Calculated properties

cubic Ga₇AlSb₈ (space group F4̄3m) was studied in r2SCAN+rVV10, where its per-atom electron population of the occupied Sb(5p) states equals 3.4 and its Sb 5p-band center vs. VBM (occupied states) equals -2.99 eV.